Computed values

## ordered ZnSe$_{0.5}$S$_{0.5}$ in R3m, S monovacancy (VS)
DD-RSH-CAM results
remark: further charges may be stable
trap level E$_t$ − E$_v$ (0/2+): 1.68 eV
trap depth E$_c$ − E$_t$ (0/2+): 1.55 eV
trap level E$_t$ − E$_v$ (2-/0): 2.87 eV
trap depth E$_c$ − E$_t$ (2-/0): 0.36 eV

## monoclinic ZrO$_2$ in P2$_1$/c, Zr-site Cd (CdZr)
HSE06 results
trap level E$_t$ − E$_v$ (2-/0): 1.27 eV
trap depth E$_c$ − E$_t$ (2-/0): 3.99 eV

## mullite-type Bi$_2$Al$_4$O$_9$, O monovacancy (VO), site 4g at 0.14 0.07 0
HSE06 results
remark: further charges may be stable
trap level E$_t$ − E$_v$ (+/2+): 2.47 eV
trap depth E$_c$ − E$_t$ (+/2+): 1.62 eV
trap level E$_t$ − E$_v$ (0/+): 2.64 eV
trap depth E$_c$ − E$_t$ (0/+): 1.46 eV

## ordered Mg$_{0.25}$Hg$_{0.5}$Cd$_{0.25}$Te in I$\bar{4}$2m, Mg monovacancy (VMg)
DD-RSH-CAM results
trap level E$_t$ − E$_v$ (2+/3+): 0.03 eV
trap depth E$_c$ − E$_t$ (2+/3+): 1.39 eV
trap level E$_t$ − E$_v$ (0/2+): 0.37 eV
trap depth E$_c$ − E$_t$ (0/2+): 1.06 eV
trap level E$_t$ − E$_v$ (2-/0): 0.64 eV
trap depth E$_c$ − E$_t$ (2-/0): 0.78 eV

## alpha-Mg$_2$C$_3$, C monovacancy (VC), site 4g at 0.21 0.88 0
HSE06 results
trap level E$_t$ − E$_v$ (+/2+): 0.84 eV
trap depth E$_c$ − E$_t$ (+/2+): 1.58 eV
trap level E$_t$ − E$_v$ (0/+): 1.05 eV
trap depth E$_c$ − E$_t$ (0/+): 1.37 eV

## Zn2As2O7 in C2/c, As vacancy, site 8f at 0.1 0.0 0.31
HSE06 results
trap level E$_t$ − E$_v$ (2+/3+): 0.01 eV
trap depth E$_c$ − E$_t$ (2+/3+): 4.18 eV
trap level E$_t$ − E$_v$ (+/2+): 1.25 eV
trap depth E$_c$ − E$_t$ (+/2+): 2.94 eV
trap level E$_t$ − E$_v$ (-/+): 1.91 eV
trap depth E$_c$ − E$_t$ (-/+): 2.29 eV

## AgZn$_2$GaSe$_4$ in I$\bar{4}$2m, Ga-on-Zn antisite (GaZn)
HSE06 results
trap level E$_t$ − E$_v$ (0/+): 1.82 eV
trap depth E$_c$ − E$_t$ (0/+): 0.02 eV

## Tl$_3$BS$_3$ in P2$_1$/m, interstitial Tl (Tl$_\text{i}$)
r2SCAN with HSE06 band edges results
remark: From another starting structure this defect rearranged the whole cell, so a lower form exists, its energies are upper limits, and its levels may be wrong
trap level E$_t$ − E$_v$ (0/+): 1.50 eV
trap depth E$_c$ − E$_t$ (0/+): 0.25 eV